DFT results

Er(IO3)3 (P21/c) was studied in r2SCAN meta-GGA, where its electron mass in a direction 3° away from the perpendicular to the b–c plane equals 1.9 m0, its me*[010] equals 2.5 m0 and its electron effective mass along a direction 3° from [001] equals 3.1 m0. Within TASK, Nb3Ru (Pm-3n) is found to have an average DOS within approximately ±0.2 eV of the Fermi level of 0.640 states/eV per atom. Within r2SCAN meta-GGA, Ti2TaO6 (P42/mnm) is found to have a bulk elastic modulus of 231 GPa. TaFeGe (P4/nmm) was studied in r2SCAN meta-GGA, where its critical temperature for antiferromagnetic order equals 1470 K, its T_MFA equals 2420 K, its Curie–Weiss temperature equals 2240 K and its bandwidth of the spin-wave dispersion equals 878 meV.